Computed values

* Zr2Ir2SbAs (Pm): DFT (r2SCAN) E_form -1.07 eV/atom
* Cu21Si2Ge (Immm): vdW-DF2 (remark: doubtful: it includes the strain energy of another functional's geometry) E_form 0.16 eV/atom